tin monoselenide (SnSe) (#87); PBEsol; volume of the conventional unit cell: 506.5 Å³; number of atoms in the cell: 16; volume per atom: 31.66 Å³
ReMoS2Te2 (#44); PBEsol; volume of the conventional unit cell: 509.2 Å³; number of formula units Z: 4
CuIr (#166); SevenNet-l3i5 (machine-learned potential); volume of the conventional unit cell (hexagonal axes, Z = 3): 81.73 Å³
Hg2Cd3S4Se (#119); HSE06; volume of the conventional unit cell (20 atoms): 528.5 Å³
AsTeSe2 (P1); vdW-DF-cx; volume of the conventional unit cell (Z = 2): 226.6 Å³; volume per atom: 28.33 Å³
Rb2Ca2SbBi (#99); HSE06; volume of the conventional unit cell (Z = 1): 253.5 Å³
Mo4Nb4Ta3 (#12); r2SCAN; volume of the conventional unit cell: 374.7 Å³; number of atoms in the cell: 22
TaSr2TlO6 (#14); r2SCAN; volume of the conventional unit cell: 280.0 Å³; number of formula units Z: 2
PdPtCo2 (#129); EAM (force field); volume of the conventional unit cell (8 atoms): 103.2 Å³
TiZrGe2Si2 (#5); PBEsol; volume of the conventional unit cell: 190.2 Å³; number of formula units Z: 2; volume per atom: 15.85 Å³
C10H24N2NiO6 (#5); r2SCAN+rVV10 (remark: doubtful: two programs disagree under rVV10); volume of the conventional unit cell: 730.8 Å³; number of formula units Z: 2
Sn2MgSr2O7 (#113); r2SCAN; volume of the conventional unit cell: 399.4 Å³; number of atoms in the cell: 24; volume per atom: 16.64 Å³
Mo2YN3 (#189); r2SCAN; volume of the conventional unit cell: 178.1 Å³; number of atoms in the cell: 12
scandium monogermanide (ScGe) (#63); PET-OMAD-S (machine-learned potential); volume of the conventional unit cell: 148.4 Å³; number of atoms in the cell: 8; volume per atom: 18.55 Å³
SbS2 (C2/m); r2SCAN+rVV10; volume of the conventional unit cell (Z = 4): 320.6 Å³
TiSSe (#186); HSE06+D3(BJ); volume of the conventional unit cell: 116.4 Å³; number of formula units Z: 2
PbHg4S5 (Imm2); PBEsol; volume of the conventional unit cell: 538.9 Å³; number of atoms in the cell: 20
CoRuAl2 (P4/mmm); PBE; volume of the conventional unit cell: 50.61 Å³; number of atoms in the cell: 4
CuCo7 (Cmm2); EAM (force field); volume of the conventional unit cell (16 atoms): 179.3 Å³
Cd5S2Se3 (C2/m); r2SCAN; volume of the conventional unit cell: 439.7 Å³; number of formula units Z: 2
Zr8Co2Pt (C2/m); r2SCAN; volume of the conventional unit cell (22 atoms): 441.3 Å³
zinc-blende SiGe (F-43m); AFQMC; volume of the conventional unit cell: 169.2 Å³; number of atoms in the cell: 8
Al5Nb (#182); PET-MAD-S 1.6 (machine-learned potential); volume of the conventional unit cell (Z = 2): 191.6 Å³
YFe10Si2 (C2/m); r2SCAN; volume of the conventional unit cell: 335.9 Å³; number of atoms in the cell: 26
cesium triiodide (CsI3) (#166); TM; volume of the conventional unit cell (hexagonal axes, 12 atoms): 538.9 Å³
InZn2LiTe4 (#121); HSE06+D3; volume of the conventional unit cell (16 atoms): 464.0 Å³; volume per atom: 29.00 Å³
Cd2Cu4MnMg (#123); r2SCAN; volume of the conventional unit cell: 119.7 Å³; number of atoms in the cell: 8
VHfO4 (#31); PBEsol; volume of the conventional unit cell (12 atoms): 132.9 Å³; volume per atom: 11.07 Å³
AgCuSb2N4 (#82); r2SCAN; volume of the conventional unit cell (Z = 2): 229.7 Å³
RhLa2Ge (#38); optB88-vdW; volume of the conventional unit cell: 203.3 Å³; number of atoms in the cell: 8
TiBi2PbO6 (#146); LDA; volume of the conventional unit cell (hexagonal axes, 30 atoms): 429.9 Å³
Ti3HfSi8 (#38); r2SCAN; volume of the conventional unit cell: 353.2 Å³; number of atoms in the cell: 24